{"compound": "InCaTe2", "space_group": "P4/mmm", "method": "r²SCAN+rVV10", "states at the Fermi level per eV per atom of its element (Ca 3d)": 0.063, "states at the Fermi level per eV per atom of its element (In 5s)": 0.40, "states at the Fermi level per eV per atom of its element (In 5p)": 0.15, "states at the Fermi level per eV per atom of its element (Te 5s)": 0.011, "states at the Fermi level per eV per atom of its element (Te 5p)": 0.23}
{"compound": "PdIrHf4", "space_group": "P4/mcc", "method": "r2SCAN", "states at the Fermi level per eV per atom of its element (Hf 5d)": 1.10, "states at the Fermi level per eV per atom of its element (Ir 5d)": 0.38, "states at the Fermi level per eV per atom of its element (Pd 4d)": 0.14}
{"compound": "PdRhNi3", "space_group": "P-1", "method": "r2SCAN", "states at the Fermi level per eV per atom of its element (Ni 3d)": 1.18, "states at the Fermi level per eV per atom of its element (Rh 4d)": 0.78, "states at the Fermi level per eV per atom of its element (Pd 4d)": 0.55}
{"compound": "Cu3NiY", "space_group": "Cmcm", "method": "r2SCAN", "states at the Fermi level per eV per atom of its element (Y 4d)": 0.81, "states at the Fermi level per eV per atom of its element (Ni 3d)": 0.73, "states at the Fermi level per eV per atom of its element (Cu 3d)": 0.13}
{"compound": "Ti2Ta2NbC5", "space_group": "R3m", "method": "r2SCAN", "states at the Fermi level per eV per atom of its element (Ti 3d)": 0.32, "states at the Fermi level per eV per atom of its element (Ta 5d)": 0.43, "states at the Fermi level per eV per atom of its element (Nb 4d)": 0.54, "states at the Fermi level per eV per atom of its element (C 2p)": 0.15}
{"compound": "Hf11Co4Al9", "space_group": "Cmmm", "method": "r2SCAN", "states at the Fermi level per eV per atom of its element (Hf 5d)": 0.53, "states at the Fermi level per eV per atom of its element (Co 3d)": 0.35, "states at the Fermi level per eV per atom of its element (Al 3p)": 0.15}
{"compound": "Rh4PtZn5", "space_group": "P4/mmm", "method": "r2SCAN", "states at the Fermi level per eV per atom of its element (Rh 4d)": 0.62, "states at the Fermi level per eV per atom of its element (Pt 5d)": 0.17, "states at the Fermi level per eV per atom of its element (Zn 3d)": 0.018}
{"compound": "Sc3HfAu4", "space_group": "R-3m", "method": "r2SCAN", "states at the Fermi level per eV per atom of its element (Sc 3d)": 0.95, "states at the Fermi level per eV per atom of its element (Hf 5d)": 1.25, "states at the Fermi level per eV per atom of its element (Au 5d)": 0.11}